crystal; functional; per-axis RMS thermal displacement of O atoms at 298 K from HSE06 [Å]; O-projected mean phonon frequency ⟨ω⟩ from HSE06 [1/cm]
spinel magnesium orthogermanate; harmonic phonons in HSE06 (as a correction to r2SCAN's); 0.065; 494